Computed values

Au₇Mo in Im3̄m, #229 was studied in DFT (r2SCAN), where its unit cell volume (16 atoms) equals 284.8 Å³.
Within r2SCAN+U, Cr2OsO6 in P42/mnm is found to have a unit cell volume (Z = 2) of 182.7 Å³.
Within PET-MAD-S 1.6 (machine-learned potential), CoVSi in Amm2, #38 is found to have a unit-cell volume (Z = 8) of 276.3 Å³.
Sn₃Si in Pmma, #51 was studied in DFT-PBEsol, where its volume of the unit cell equals 245.7 Å³, its number of formula units Z equals 2 and its volume per atom equals 30.71 Å³.
Rh₃Te in I4/mmm, #139 was studied in DFT (r2SCAN), where its conventional cell volume equals 308.2 Å³ and its number of atoms in the cell equals 16.
Within r2SCAN+D3, hafnium(II) chloride (HfCl₂) in Pnma, #62 is found to have a volume of the unit cell of 262.4 Å³, a number of formula units Z of 4 and a volume per atom of 21.87 Å³.
Zn₂Ru₄ZrGe in P4/mmm, #123 was studied in PET-OMat-S (machine-learned potential), where its cell volume V equals 117.4 Å³, its number of formula units Z equals 1 and its volume per atom equals 14.67 Å³.
In2S3 in Cc was studied in PET-OMAD-S+D3(BJ) (machine-learned potential), where its cell volume (Z = 4) equals 468.8 Å³.